Hf6O (P-31m) by r2SCAN → DOS at the Fermi level 0.43 per eV per atom
Al4Fe2HfSc (Pm) by r2SCAN → DOS at the Fermi level 0.51 per eV per atom
In8Sn (I4/mmm) by r2SCAN → DOS at the Fermi level 0.38 per eV per atom
Cu2Au7Ga2 (C2/m) by r2SCAN → DOS at the Fermi level 0.32 per eV per atom
Ba4La4Cu4O18B3 (Pmm2) by r2SCAN+U → DOS at the Fermi level 0.062 per eV per atom
Pt3Co (P-6m2) by r2SCAN → DOS at the Fermi level 0.99 per eV per atom
AuPdYCa (F-43m) by r2SCAN → DOS at the Fermi level 0.55 per eV per atom
InNi4Sc (F-43m) by r2SCAN → DOS at the Fermi level 0.74 per eV per atom
TiPd2Au2 (P21/m) by r2SCAN → DOS at the Fermi level 0.59 per eV per atom
AgPd2CoSc4 (R-3m) by r2SCAN → DOS at the Fermi level 0.54 per eV per atom
Bi10Ba8O27 (R-3) by r2SCAN → DOS at the Fermi level 0.063 per eV per atom
NbFeRhPt (Pmmm) by r2SCAN → DOS at the Fermi level 0.34 per eV per atom
CuFeTi2 (Fm-3m) by r2SCAN → DOS at the Fermi level 0.70 per eV per atom
Ag2K3Br7 (I4/mmm) by r2SCAN+rVV10 → DOS at the Fermi level 0.17 per eV per atom
La4Sb2AsTe (P2/m) by r2SCAN+rVV10 → DOS at the Fermi level 0.28 per eV per atom
Nb3Cu2N (P4132) by r2SCAN → DOS at the Fermi level 0.73 per eV per atom
Pt2BaSi2 (C2/m) by r2SCAN → DOS at the Fermi level 0.28 per eV per atom
Ir2Ni6V (C2/m) by r2SCAN → DOS at the Fermi level 0.86 per eV per atom
GdNi4As2 (P42/mnm) by r2SCAN → DOS at the Fermi level 0.73 per eV per atom
Rh4Pd3SrO12 (Im-3) by r2SCAN → DOS at the Fermi level 0.56 per eV per atom
GaFe4V (Cmmm) by r2SCAN → DOS at the Fermi level 0.63 per eV per atom
Rh6CuZn5 (Immm) by r2SCAN → DOS at the Fermi level 0.82 per eV per atom
SnRhLa (P-62m) by r2SCAN → DOS at the Fermi level 0.83 per eV per atom
Zn3RuZr4 (P4/mmm) by r2SCAN → DOS at the Fermi level 0.31 per eV per atom